DFT results

Formula & Symmetry & System & Theory & r2SCAN molecular adsorption energy of H$_2$O [eV] \\
\hline
HfGe2 & Cmcm & (001) surface & r2SCAN & -1.04 \\